Calculated properties

Q: What does r2SCAN+U shifted to the HSE06 gap give for Na5UO5 (space group C2/m, #12)?
A: The refractive index at 589 nm for light polarized along b is 1.75, the refractive index n at 6° from [100] (λ = 589 nm) is 1.78 and the n (λ = 589 nm, E nearly ⊥ ab) is 1.80.

Task: estimate the HSE06 + SOC result for MgHgCd2Se4 (space group I-42m, #121).
Answer: intrinsic S at 900 K -606 μV K⁻¹

Task: estimate the r²SCAN result for NaZn4As3 (space group R-3m, #166).
Answer: distance to the convex hull 0.0 meV/atom, cohesion energy 2.30 eV/atom and mass density 5.23 g cm⁻³

Q: What does HSE give for RbAm2SbS8 (space group Cm, #8)?
A: The theoretical band gap is 0.1 eV.

Task: estimate the r2SCAN+rVV10 result for Bi3GaSe6 (space group Cmc2_1, #36).
Answer: mean Bader basin volume V_Bader of Bi 24.0 Å3, mean Bader basin volume V_Bader of Ga 15.1 Å3 and mean Bader basin volume V_Bader of Se 31.7 Å3

Q: What does r2SCAN+rVV10 with HSE06 band edges give for the hexagonal InGaO3 (0001)/monoclinic Ta2O5 (100) heterointerface?
A: The band offset VBM(InGaO3) − VBM(Ta2O5) is -0.486 eV and the band offset CBM(InGaO3) − CBM(Ta2O5) is -1.88 eV.

Task: estimate the r2SCAN+rVV10 result for VS2 (vanadium disulfide) (space group P-6m2, #187).
Answer: E_form -1.0 eV/atom

Q: What does r²SCAN give for InSnSb (space group F-43m, #216)?
A: The theoretical band gap is 0.0 eV.

Q: What does r2SCAN+rVV10 give for non-crystalline Ba0.4Al0.35Hf0.25O1.425 (remark: a learned potential made the glass; this method failed its lab check; its conductivities tend to be low)?
A: The Allen–Feldman thermal conductivity κAF at room temperature is 0.536 W/m·K and the thermal diffusivity κ/(ρc) at room temperature is 0.279 mm²/s.

Task: estimate the r2SCAN+DMFT at 600 K with a fixed double counting result for PdVSe4 (space group P63/mmc) (double counting: fixed, bands: r2scan, kelvin: 600).
Answer: magnetic-ion share of the DMFT DOS at the gap edge where that share is smaller (0 if gapless or if a wide band sets the gap) 0.00 %

Q: What does r²SCAN give for V4Mn2Zn3C3 (space group C2/c, #15)?
A: The number of electrons in occupied 3d states per V atom is 4.0, the mean energy of the filled vanadium 3d states measured from the Fermi level is -2.41 eV, the number of electrons in occupied 3d states per Mn atom is 5.7, the mean energy of the filled manganese 3d states measured from the Fermi level is -2.66 eV, the number of electrons in occupied 3d states per Zn atom is 10 and the mean energy of the filled zinc 3d states measured from the Fermi level is -7.05 eV.

Task: estimate the r²SCAN result for Ta2Ni3Ge (space group P6_3/mmc, #194).
Answer: mean Bader basin volume V_Bader of Ta 14.6 Å3, mean Bader basin volume V_Bader of Ni 12.0 Å3 and mean Bader basin volume V_Bader of Ge 14.1 Å3

Task: estimate the r2SCAN+U result for Na2InUCl8 (space group P2/m, #10).
Answer: distance to the convex hull 53 meV/atom and mass density 3.42 g cm⁻³

Q: What does r²SCAN give for RbAgRe2O8 (space group C2/m, #12)?
A: The hole eff. mass (b direction) is 4.5 m₀ and the mh* (5° from c*) is 50 m₀.

Q: What does B1WC give for AuAlSnSe4 (space group C2, #5) (C2 order)?
A: The theoretical band gap is 1.0 eV.

Task: estimate the r²SCAN result for Cr3MnPt12 (space group P4/mmm, #123).
Answer: theoretical Eg (with SOC) 0.00 eV